Crystal; Space group; Functional; Longest Br bond length in the first coordination shell [Å]
NaSr₂InI₂Br₄; P1; r2SCAN; 3.377